formula  symmetry  theory  total spin moment per formula unit [μB]
BaZnC2O6  R-3, #148  r2SCANh  0.00